r2SCAN run on Co4Fe5Ge (C2/m) finished: maximum ρλ over the transport axes = 16.9 ×10⁻¹⁶ Ω m², spin polarization P of the electric current = 88 %
LDA run on GaGeRu (F-43m) finished: volume per atom = 16 Å3/atom
PBEsol run on YMn6Ge6 (P6/mmm) finished: plasma energy of the carriers of each spin = 1.1 eV, DOS at EF per spin channel = 0.17 per eV per atom, EPC constant λ (each spin) = 0.16, transport EPC parameter in each spin channel = 0.15
HSE06 run on tungstenite (S2W) (P63/mmc), interstitial H finished: defect magnetic moment μ in the q = +1 state = 0 Bohr magnetons, defect magnetic moment μ in the q = 0 state = 1 Bohr magnetons, defect magnetic moment μ in the q = -1 state = 0 Bohr magnetons